Calculated properties

triclinic CsCN4O2 (space group #2) was studied in r2SCAN meta-GGA, where its unit cell volume equals 243.2 Å³ and its number of atoms in the cell equals 16.
Within SevenNet-l3i5 (machine-learned potential), PtCo2NiSi8 (space group R3m) is found to have a unit cell volume (hexagonal axes) of 491.3 Å³, a number of atoms in the cell of 36 and a volume per atom of 13.65 Å³.
Within PET-MAD-S 1.6 (machine-learned potential), monoclinic HfZr2TiO8 (space group #6) is found to have a unit cell volume of 136.0 Å³ and a number of formula units Z of 1.
Within r2SCAN meta-GGA, C40 TaGe2 is found to have a unit cell volume of 144.4 Å³ and a number of atoms in the cell of 9.
Within GGA-PBEsol, monoclinic IrNiGeSi (space group #6) is found to have a unit cell volume of 109.5 Å³ and a number of formula units Z of 2.
Within r2SCAN+rVV10, Ba2Sb (space group I4/mmm) is found to have a unit cell volume (12 atoms) of 559.9 Å³.
Within PET-OMAD-S (machine-learned potential), Si2GeSn (space group P3m1) is found to have a unit cell volume of 95.58 Å³ and a number of formula units Z of 1.
Within r2SCAN meta-GGA, trigonal SiO2 (space group #152) is found to have a unit cell volume of 295.7 Å³ and a number of atoms in the cell of 18.
Within r2SCAN meta-GGA, cubic YRh2 (space group #227) is found to have a unit cell volume (Z = 8) of 421.7 Å³.
rhombohedral PbB2HfO6 (space group #148) was studied in MACE-MPA-0 (machine-learned potential), where its unit cell volume (hexagonal axes) equals 378.8 Å³, its number of formula units Z equals 3 and its volume per atom equals 12.62 Å³.
Within r2SCAN meta-GGA, hexagonal Hf3Rh2Ga3 (space group #189) is found to have a unit cell volume of 141.0 Å³ and a number of atoms in the cell of 8.
hexagonal CsZr2W7Si18N36 (space group #187) was studied in r2SCAN meta-GGA, where its unit cell volume equals 871.7 Å³, its number of atoms in the cell equals 64 and its volume per atom equals 13.62 Å³.
pyrochlore Sc2Ge2O7 was studied in HSE06 hybrid DFT, where its unit cell volume (88 atoms) equals 881.8 Å³.
Within PET-OMAD-S (machine-learned potential), monoclinic Nb2W2Mo (space group #12) is found to have a unit cell volume (Z = 2) of 162.7 Å³.
rhombohedral Mg4AuZn3 (space group #166) was studied in PET-MAD-S 1.6 (machine-learned potential), where its unit cell volume (hexagonal axes, Z = 3) equals 414.6 Å³ and its volume per atom equals 17.28 Å³.
TmNiSb (space group F-43m) was studied in PET-OMat-S (machine-learned potential), where its unit cell volume (12 atoms) equals 248.8 Å³.
tetragonal VMnCoIr5 (space group #123) was studied in r2SCAN meta-GGA, where its unit cell volume (Z = 1) equals 108.6 Å³.
C15 TaCo2 (space group Fd-3m) was studied in rev-vdW-DF2, where its unit cell volume equals 298.3 Å³ and its number of atoms in the cell equals 24.
rhombohedral Sr4IrS6 (space group #167) was studied in AM05, where its unit cell volume (hexagonal axes, Z = 6) equals 1532 Å³.
rhombohedral ZnNi2GeO5 (space group #166) was studied in r2SCAN+U, where its unit cell volume (hexagonal axes) equals 2160 Å³ and its number of atoms in the cell equals 216.
Within r2SCAN+rVV10, trigonal Cr2SnTe5 (space group #143) is found to have a unit cell volume of 1363 Å³ and a number of formula units Z of 6.
Within PET-OMAD-S (machine-learned potential), orthorhombic GeSi5 (space group #44) is found to have a unit cell volume (Z = 2) of 244.9 Å³.
monoclinic BaV3O8 (space group #11) was studied in r2SCAN+U, where its unit cell volume (Z = 2) equals 323.5 Å³.
orthorhombic ordered GaP0.75Sb0.25 (space group #38) was studied in DFT-LDA, where its unit cell volume (16 atoms) equals 345.8 Å³ and its volume per atom equals 21.61 Å³.